DFT results

Task: estimate the r2SCAN+rVV10 result for sulvanite-type copper tantalum selenide.
Answer: volume per atom 22.1 Å^3/atom

Q: What does r2SCAN meta-GGA give for Sr4Rh2Se5F4 (space group Pc) (spin polarisation off)?
A: The volume per atom is 21.2 Å^3/atom.

Task: estimate the r2SCAN meta-GGA result for Hf6CNO (space group P312) (-3% axial strain in the [1-100] direction).
Answer: volume per atom 15.3 Å^3/atom

Task: estimate the r2SCAN+D3(BJ)-ATM result for MgZrZnSn (space group Pmmm).
Answer: volume per atom 19.3 Å^3/atom

Task: estimate the HSE06 hybrid DFT result for PbSi3CGe3 (space group Amm2).
Answer: volume per atom 19.0 Å^3/atom

Task: estimate the r2SCAN meta-GGA result for Ag2Sb (space group Fm-3m).
Answer: volume per atom 23.2 Å^3/atom

Task: estimate the r2SCAN meta-GGA result for Mo2IrCo (space group I4/mmm).
Answer: volume per atom 13.8 Å^3/atom

Q: What does DFT (PBEsol) give for Cr2Cu2SbS6 (space group C2/m) (parallel spin alignment)?
A: The volume per atom is 20.7 Å^3/atom.